Computed values

Yb<sub>2</sub>Se<sub>3</sub> (ytterbium(III) selenide) (space group Fddd) / r²SCAN+rVV10 / energy above hull 93 meV/atom / cohesive energy 4.36 eV/atom / states at Fermi level 0.72 per eV per atom / unenhanced Sommerfeld coefficient 8.50 mJ/(mol K²) / density 7.05 g/cm³ / formation energy with spin-orbit coupling -1.878 eV/atom [observed: density 7.33 g/cm³ (orthorhombic), formation enthalpy -965.7 kJ/mol (298 K, direct synthesis calorimetry)]
BiPd<sub>5</sub>Te (space group P4/mmm) / r2SCAN / energy above hull 41 meV/atom / cohesive energy 3.82 eV/atom / states at Fermi level 0.64 per eV per atom / unenhanced Sommerfeld coefficient 10.57 mJ/(mol K²) / density 11.18 g/cm³ / formation energy with spin-orbit coupling -0.206 eV/atom
Pd<sub>9</sub>Ti<sub>2</sub>V (space group P4/mmm) / r2SCAN / energy above hull 0.0 meV/atom / cohesive energy 4.78 eV/atom / states at Fermi level 0.26 per eV per atom / unenhanced Sommerfeld coefficient 7.4 mJ/(mol K²) / density 10.37 g/cm³
B<sub>2</sub>Co<sub>5</sub>Sc<sub>2</sub>V (space group P4/mbm) / r2SCAN / energy above hull 45 meV/atom / cohesive energy 5.28 eV/atom / states at Fermi level 0.29 per eV per atom / unenhanced Sommerfeld coefficient 6.8 mJ/(mol K²) / density 6.80 g/cm³
O<sub>6</sub>Rh<sub>2</sub>Sb (space group P4<sub>2</sub>/mnm) / r2SCAN / energy above hull 6 meV/atom / cohesive energy 4.57 eV/atom / states at Fermi level 0.21 per eV per atom / unenhanced Sommerfeld coefficient 4.32 mJ/(mol K²) / density 7.19 g/cm³ / formation energy with spin-orbit coupling -1.181 eV/atom
Au<sub>5</sub>Cu<sub>6</sub>Pt (space group Immm) / r2SCAN / energy above hull 0.0 meV/atom / cohesive energy 3.93 eV/atom / states at Fermi level 0.24 per eV per atom / unenhanced Sommerfeld coefficient 6.6 mJ/(mol K²) / density 15.1 g/cm³ / formation energy with spin-orbit coupling -0.098 eV/atom
Pd3CdH (space group Pm-3m) / r2SCAN / energy above hull 0.0 meV/atom / cohesive energy 3.45 eV/atom / states at Fermi level 0.55 per eV per atom / unenhanced Sommerfeld coefficient 6.50 mJ/(mol K²) / density 10.92 g/cm³
CuGa<sub>2</sub>Sc<sub>4</sub>Zn (space group R-3m) / r2SCAN / energy above hull 7 meV/atom / cohesive energy 3.92 eV/atom / states at Fermi level 0.66 per eV per atom / unenhanced Sommerfeld coefficient 12.40 mJ/(mol K²) / density 5.12 g/cm³